First-principles data

PW91 predicts that ZrSiC₂ [P3m1, #156] (+1.2% uniaxial strain along [11-20]) (remark: doubtful) has an electron effective mass of 0.27 mₑ. PBE gives Y2AsPO8 [I-4m2] an electron effective mass of 0.66 mₑ.